Simulation summary

AlCu [P6/mmm], +2.4% uniaxial strain along [1-100], other dimensions held; SevenNet-0 (machine-learned potential); lowest optical phonon at the zone centre (negative if imaginary): -66.48 cm⁻¹